compound & symmetry & theory & remark & result \\
\hline
triclinic Fe$_2$Co$_{13}$ & P$\bar{1}$ & r2SCAN meta-GGA & - & net moment per formula unit 29.26 μB \\
hexagonal Sc$_2$Al & P6$_3$/mmc & r2SCAN meta-GGA & - & total magnetization 0.79 μB per formula unit \\
orthorhombic Rb$_2$Ni$_5$Se$_5$ & Immm & r2SCAN meta-GGA & the magnetic order is undecided & total magnetization 5.81 μB per formula unit \\
cubic ZnMn & Pm$\bar{3}$m & DFT (PBEsol) & other calculations of this phase find no net moment & total spin moment per formula unit 2.78 μB \\
trigonal Li$_5$Hf$_3$N$_6$ & P31m & r2SCAN meta-GGA & - & net moment 0.00 μB/formula unit \\
orthorhombic nickel diphosphide & Pnnm & DFT (PBE) & - & magnetic moment 0.00 μB/formula unit \\
orthorhombic BaSrRu$_2$O$_6$ & Amm2 & DFT (PBEsol) & - & magnetic moment per formula unit 0.00 μB \\
Ni7AlAs2 & I4/mmm & r2SCAN meta-GGA & - & total spin moment 0.00 μB per formula unit \\